First-principles data

* WPtNi2 (I-4m2): DFT (r2SCAN) unit cell volume 102.8 Å³, number of formula units Z 2
* SrInAlTe4 (P4/nbm): r2SCANh+SOC cell volume (14 atoms) 499.1 Å³, volume per atom 35.65 Å³
* MgIn5 (I4/mcm): r2SCAN+rVV10 conventional cell volume 614.2 Å³, number of atoms in the cell 24, volume per atom 25.59 Å³
* TaTi2Si2C5 (P3m1): SOGGA11 conventional cell volume 123.1 Å³, number of formula units Z 1
* Re2GaC (R3m): r2SCAN+rVV10 cell volume (hexagonal axes, Z = 3) 148.6 Å³
* CuNbO3 (R-3c): DFT-PBEsol cell volume V (hexagonal axes) 327.2 Å³, number of formula units Z 6, volume per atom 10.91 Å³
* TlSrBr3 (Pnma): r2SCAN+rVV10 volume of the unit cell (20 atoms) 706.4 Å³
* W2MoS3Se3 (Cm): PBE+D3(BJ) unit cell volume 336.1 Å³, number of atoms in the cell 18, volume per atom 18.67 Å³
* Ca2Ge7O16 (P-4b2): hybrid DFT (HSE06) conventional cell volume 603.0 Å³, number of atoms in the cell 50
* Y2SbO5 (P-1): r2SCAN+rVV10 conventional cell volume 885.1 Å³, number of formula units Z 8
* Bi3SbSe6 (R3m): DFT (LDA) volume of the conventional unit cell (hexagonal axes) 802.8 Å³, number of formula units Z 3
* LuBiO2Te (Cmcm): r2SCAN+D4 unit cell volume (20 atoms) 381.0 Å³
* Bi3SbAs4 (Pm-3m): r2SCAN+rVV10 unit cell volume 207.4 Å³, number of formula units Z 1
* MnPt5 (P2/m): DFT (r2SCAN) cell volume (Z = 1) 90.60 Å³, volume per atom 15.10 Å³
* KBrF2 (R-3m): SCAN volume of the unit cell (hexagonal axes) 276.7 Å³, number of formula units Z 3, volume per atom 23.06 Å³
* Ag5AuSn2 (Amm2): PET-OMat-S (machine-learned potential) unit cell volume 311.4 Å³, number of formula units Z 2